First-principles data

compound & space group & method & result \\
\hline
LaPdZn2 & Cmcm & r2SCAN & n(La 5d) per atom summed over filled states 2.7; centre of gravity of the occupied La 5d states with respect to the Fermi energy -2.40 eV; n(La 4f) per atom summed over filled states 0.2; centre of gravity of the occupied La 4f states with respect to the Fermi energy -1.76 eV; n(Pd 4d) per atom summed over filled states 9.4; centre of gravity of the occupied Pd 4d states with respect to the Fermi energy -3.47 eV \\
Cd4Rh3Li & I4/mmm & r2SCAN & n(Rh 4d) per atom summed over filled states 8.8; centre of gravity of the occupied Rh 4d states with respect to the Fermi energy -1.70 eV; n(Cd 4d) per atom summed over filled states 10; centre of gravity of the occupied Cd 4d states with respect to the Fermi energy -8.73 eV \\
Ru4BiGd3O14 & R-3m & r2SCAN & n(Bi 6p) per atom summed over filled states 1.2; VBM-referenced center of mass of the occupied Bi 6p partial DOS -5.37 eV; n(Ru 4d) per atom summed over filled states 5.9; VBM-referenced center of mass of the occupied Ru 4d partial DOS -3.57 eV; n(O 2p) per atom summed over filled states 4.9; VBM-referenced center of mass of the occupied O 2p partial DOS -4.37 eV \\
NbS4 & C2/c & r²SCAN+rVV10 & n(Nb 4d) per atom summed over filled states 4.1; n(S 3p) per atom summed over filled states 4.2; VBM-referenced center of mass of the occupied S 3p partial DOS -4.25 eV \\
La2GeSe & P4/mmm & r²SCAN+rVV10 & n(La 5d) per atom summed over filled states 2.0; n(La 4f) per atom summed over filled states 0.1; centre of gravity of the occupied La 4f states with respect to the Fermi energy -1.75 eV; n(Ge 4s) per atom summed over filled states 1.4; centre of gravity of the occupied Ge 4s states with respect to the Fermi energy -7.40 eV; n(Ge 4p) per atom summed over filled states 3.0 \\
ordered Mg1.75Zn0.25In3 & P-1 & r2SCAN & n(Zn 3d) per atom summed over filled states 10; centre of gravity of the occupied Zn 3d states with respect to the Fermi energy -7.68 eV; n(In 5s) per atom summed over filled states 1.4; centre of gravity of the occupied In 5s states with respect to the Fermi energy -5.20 eV; n(In 5p) per atom summed over filled states 2.3; centre of gravity of the occupied In 5p states with respect to the Fermi energy -2.90 eV \\
Ga4Cu4La3 & Immm & r2SCAN & n(La 5d) per atom summed over filled states 2.1; centre of gravity of the occupied La 5d states with respect to the Fermi energy -2.14 eV; n(La 4f) per atom summed over filled states 0.2; centre of gravity of the occupied La 4f states with respect to the Fermi energy -1.53 eV; n(Cu 3d) per atom summed over filled states 9.7; centre of gravity of the occupied Cu 3d states with respect to the Fermi energy -3.23 eV \\
Ba2CuAs2O8 & C2/m & r²SCAN+U & n(Ba 5p) per atom summed over filled states 5.9; VBM-referenced center of mass of the occupied Ba 5p partial DOS -10.20 eV; n(Cu 3d) per atom summed over filled states 9.2; VBM-referenced center of mass of the occupied Cu 3d partial DOS -3.25 eV; n(As 4s) per atom summed over filled states 0.5; VBM-referenced center of mass of the occupied As 4s partial DOS -8.03 eV \\